Crystal, Symmetry, Functional, Result
CoAl₇MoNb₂, Cm, HISS, unit cell volume (Z = 2) 327.1 Å³; volume per atom 14.87 Å³
PdBiTeO₆, P3̄1c, DFT-r2SCAN, volume of the unit cell 241.4 Å³; number of atoms in the cell 18
CdMg₂BeTe₄, Cm, r²SCAN-L, unit-cell volume (Z = 2) 493.5 Å³
Sn₆Cu₃NiCo₂, R3̄, SOGGA, "unit cell volume (hexagonal axes, 36 atoms) 616.8 Å³; volume per atom 17.13 Å³"
Bi₂Au₄Sb₃, P6₃/mmc, r²SCAN+D4, unit cell volume (Z = 2) 447.1 Å³
YNaGeCl₆, P3̄1c, r²SCAN+rVV10, cell volume 475.0 Å³; number of formula units Z 2
VGaO₄, Fd3̄m, DFT-r2SCAN, cell volume (48 atoms) 552.0 Å³; volume per atom 11.50 Å³
NbTlOBr₄, C2, optB88-vdW, volume of the unit cell (Z = 2) 387.8 Å³